Simulation summary

rhombohedral Rb₂KAg₃P₂ (space group R3̄m) by r2SCAN+rVV10 => E_hull 29 meV atom⁻¹, cohesive energy 2.76 eV atom⁻¹, mass per unit volume 4.50 g/cm^3